DFT results

Calculations on FeSi-type RuSi (space group P2_13, cubic) with PET-OMAD-S (machine-learned potential) yield a unit cell volume of 103.0 Å³ and a number of atoms in the cell of 8.
With r2SCAN, we obtain for BaCd17Pb (space group R3m, rhombohedral) a unit cell volume (hexagonal axes) of 1361 Å³, a number of formula units Z of 3 and a volume per atom of 23.87 Å³.
With r²SCAN-L, we obtain for V3Mo (space group Fm-3m) a unit cell volume of 223.0 Å³ and a number of atoms in the cell of 16.
Calculations on MoReS2Se2 (space group P-6m2, hexagonal) with r²SCAN+D3(BJ) yield a unit cell volume of 112.2 Å³ and a number of atoms in the cell of 6.